Simulation summary

According to PET-OMAD-S (machine-learned potential), ordered In0.6Ga0.4N (I-4m2) has a wavenumber of the lowest-lying optical phonon at the Brillouin zone centre (negative if imaginary) of 80.78 cm⁻¹, a directionally averaged lattice thermal conductivity κL at room temperature of 58.37 W/mK, a phonon thermal conductivity κph in the plane normal to c at room temperature of 68.45 W/mK and a lattice thermal conductivity (κxx + κyy + κzz)/3 at room temperature with one isotope per element of 60.42 W/mK.
According to r²SCAN+rVV10 shifted to the HSE06 gap, IPbTeTl (R3m) has a refractive index for 589 nm light polarised normal to the c axis of 3.74 and a refractive index n in the crystallographic c direction at λ = 589 nm of 3.98.